formula	space group	theory	result
monoclinic Cs2HgIBr3	No. 11	HSE06	calculated band gap 3.35 eV
monoclinic Sn3WO6	No. 15	r2SCAN+rVV10	pressure coefficient of the highest-frequency mode -3.4 cm-1/GPa; mode Grüneisen parameter of the highest-frequency phonon -0.12; minimum mode Grüneisen parameter γ_min (ω ≥ 50 cm-1) -0.35; B 32 GPa